First-principles data

According to HSE, a (100)-oriented surface of Cu3Ni [I4/mmm, No. 139] (5.3 Å thick) (remark: doubtful: it includes the strain energy of another functional's geometry) has a surface energy of 1.65 J/m2.